Computed values

BaCa₂O₃ in Immm; HSE06; heat of formation -2.78 eV atom⁻¹
LaMo₆Se₆S₂ in R-3; GGA-PBEsol; heat of formation -0.87 eV atom⁻¹
Pb₃GeS₄ in Pmn2₁; HSE06; heat of formation -0.45 eV atom⁻¹
Sr₂Sc₂InGa in Imma; LDA; heat of formation -0.38 eV atom⁻¹